1. GaAl$_4$P$_5$ (space group Imm2, orthorhombic), at 600 K: r²SCAN a-axis phonon thermal conductivity κ$_{ph}$ 24 W/(m K), lattice thermal conductivity along the b axis 15 W/(m K), κ$_{ph}$ ∥ c 18 W/(m K)
2. Ba$_2$Cd(BO$_3$)$_2$ (space group C2/m, monoclinic), at 300 K: r²SCAN κ$_{lat}$ 2.3 W/(m K), phonon thermal conductivity of the isotopically pure crystal 2.4 W/(m K), κ$_{lat}$ (grain size 100 nm) 1.8 W/(m K), phononic thermal diffusivity 1.1 mm²/s, isochoric volumetric heat capacity 2.16 MJ/(m³ K), anharmonic phonon linewidth as a percentage of phonon frequency (weighted by heat capacity) 3.5
3. Ca2ScOsO6 (space group P21/c), at 600 K: r²SCAN a-axis phonon thermal conductivity κ$_{ph}$ 3.3 W/(m K), lattice thermal conductivity along the b axis 3.3 W/(m K), κ$_{ph}$ ∥ c 3.5 W/(m K)
4. Pt$_2$GaCrO$_8$ (space group Cmmm, orthorhombic), at 600 K: r²SCAN (remark: metallic, and in good metals electrons carry most of the heat; the lattice part leaves out scattering by electrons, so may be too high) a-axis phonon thermal conductivity κ$_{ph}$ 12 W/(m K), lattice thermal conductivity along the b axis 9.0 W/(m K), κ$_{ph}$ ∥ c 22 W/(m K)